Compound	Symmetry	Functional	Remark	Result
ordered W$_{0.5}$Mo$_{0.5}$O$_{3}$	P4/n, No. 85	SevenNet-l3i5 (machine-learned potential)	-	volume of the unit cell (16 atoms) 230.6 Å³
cubic perovskite potassium manganese fluoride	Pm$\bar{3}$m, No. 221	r2SCAN	not the ground state	volume of the conventional unit cell (Z = 1) 73.23 Å³
LiSi$_{5}$S	P$\bar{3}$m1, No. 164	r2SCAN+rVV10	-	volume of the conventional unit cell 269.6 Å³; number of atoms in the cell 14
YMnSi	P4/nmm	SevenNet-l3i5 (machine-learned potential)	-	conventional cell volume 110.4 Å³; number of atoms in the cell 6
Hg$_{4}$SnSeTe$_{4}$	I4/mmm, No. 139	r2SCAN	-	unit cell volume 561.6 Å³; number of atoms in the cell 20
ZnSc2GeS6	P2_1/c	r2SCAN	-	volume of the conventional unit cell 920.0 Å³; number of formula units Z 4; volume per atom 23.00 Å³
Ni$_{2}$Ir$_{2}$SiGe$_{3}$	Pm, No. 6	PET-OMat-S (machine-learned potential)	-	volume of the unit cell 115.5 Å³; number of atoms in the cell 8
AlSc$_{3}$InN$_{5}$	R3m, No. 160	MACE-MPA-0 (machine-learned potential)	-	volume of the unit cell (hexagonal axes) 335.9 Å³; number of formula units Z 3